## TlPbLaF6 [P-6, hexagonal]
r²SCAN results
total spin moment: 0.00 μB per formula unit